Simulation summary

When K₃PmTm₂O₆ [C2/m] is calculated with r2SCAN shifted to the HSE06 gap (remark: 4f levels left out), the photon energy at which the direct absorption coefficient reaches 1 μm⁻¹ is 5.65 eV, the calculated excess of the optical onset over the energy gap is 0.19 eV, the photon energy at which the direct absorption coefficient reaches 10 μm⁻¹ is 5.78 eV, the absorption coefficient at 589 nm from direct transitions is 0.00 per μm and the maximum theoretical PV efficiency for a 0.5-micrometer-thick absorber (direct absorption only) is 0.0 %. We ran r2SCAN shifted to the HSE06 gap on Eu₂Ta₂O₇Cl₂ [C2/m] and found that its photon energy at which the direct absorption coefficient reaches 1 μm⁻¹ is 2.78 eV, its calculated excess of the optical onset over the energy gap is 0.01 eV, its photon energy at which the direct absorption coefficient reaches 10 μm⁻¹ is 2.87 eV, its absorption coefficient at 589 nm from direct transitions is 0.00 per μm and its maximum theoretical PV efficiency for a 0.5-micrometer-thick absorber (direct absorption only) is 7.4 %. We ran r2SCAN+U shifted to the HSE06 gap on orthorhombic lithium hexafluoroferrate(III) and found that its photon energy at which the direct absorption coefficient reaches 1 μm⁻¹ is 6.20 eV, its calculated excess of the optical onset over the energy gap is 0.91 eV, its photon energy at which the direct absorption coefficient reaches 10 μm⁻¹ is 6.29 eV, its absorption coefficient at 589 nm from direct transitions is 0.00 per μm and its maximum theoretical PV efficiency for a 0.5-micrometer-thick absorber (direct absorption only) is 0.0 %. We ran r2SCAN+U shifted to the HSE06 gap on ZnMoF₅ [C2/c] and found that its photon energy at which the direct absorption coefficient reaches 1 μm⁻¹ is 4.91 eV, its calculated excess of the optical onset over the energy gap is 1.00 eV, its photon energy at which the direct absorption coefficient reaches 10 μm⁻¹ is 7.16 eV, its absorption coefficient at 589 nm from direct transitions is 0.00 per μm and its maximum theoretical PV efficiency for a 0.5-micrometer-thick absorber (direct absorption only) is 0.0 %. When PbMg(CO₃)₂ [R3̄] is calculated with r2SCAN shifted to the HSE06 gap, the photon energy at which the direct absorption coefficient reaches 1 μm⁻¹ is 5.95 eV, the calculated excess of the optical onset over the energy gap is 0.17 eV, the photon energy at which the direct absorption coefficient reaches 10 μm⁻¹ is 5.97 eV, the absorption coefficient at 589 nm from direct transitions is 0.00 per μm and the maximum theoretical PV efficiency for a 0.5-micrometer-thick absorber (direct absorption only) is 0.0 %. We ran r2SCAN+rVV10 shifted to the HSE06 gap on Ag₂ZrBr₆ [R3̄] and found that its photon energy at which the direct absorption coefficient reaches 1 μm⁻¹ is 3.03 eV, its calculated excess of the optical onset over the energy gap is 0.09 eV, its photon energy at which the direct absorption coefficient reaches 10 μm⁻¹ is 3.09 eV, its absorption coefficient at 589 nm from direct transitions is 0.00 per μm and its maximum theoretical PV efficiency for a 0.5-micrometer-thick absorber (direct absorption only) is 4.1 %. We ran r2SCAN+rVV10 shifted to the HSE06 gap on CaB₃O₃(OH)₅·H₂O [P1̄] and found that its photon energy at which the direct absorption coefficient reaches 1 μm⁻¹ is 7.99 eV, its calculated excess of the optical onset over the energy gap is 0.41 eV, its photon energy at which the direct absorption coefficient reaches 10 μm⁻¹ is 9.03 eV, its absorption coefficient at 589 nm from direct transitions is 0.00 per μm and its maximum theoretical PV efficiency for a 0.5-micrometer-thick absorber (direct absorption only) is 0.0 %. We ran r2SCAN+rVV10 shifted to the HSE06 gap on PbInCl₃ [R3̄] and found that its photon energy at which the direct absorption coefficient reaches 1 μm⁻¹ is 3.26 eV, its calculated excess of the optical onset over the energy gap is 0.25 eV, its photon energy at which the direct absorption coefficient reaches 10 μm⁻¹ is 3.41 eV, its absorption coefficient at 589 nm from direct transitions is 0.00 per μm and its maximum theoretical PV efficiency for a 0.5-micrometer-thick absorber (direct absorption only) is 2.3 %.